Simulation summary

TiP₄O₁₂ (C2/c); r2SCAN; formation energy: -2.42 eV atom⁻¹
Gd₂BiO₂(101)/La₂SiO₅(100); r2SCAN+rVV10 (remark: this method failed a lab check: work of separation); work per unit area to separate the interface into two free surfaces: 1.15 J/m^2
PbO₂ (C2/m), at 6 gigapascals; r2SCAN; longest Pb bond length in the first coordination shell: 2.294 Å; (V − V0)/V0: -13.94 %
post-perovskite MgSiO₃; PBEsol; minimum optical phonon frequency ω_min at the Γ point (imaginary modes negative): 208.8 cm^-1; isotropic average of the lattice thermal conductivity tensor at 300 K: 16.43 W m-1 K-1; average lattice thermal conductivity of the isotopically pure crystal at 300 K: 16.72 W m-1 K-1; vs measured: MgSiO3 (enstatite, Pbca): thermal conductivity = 4.34 W/(m K) (293 K)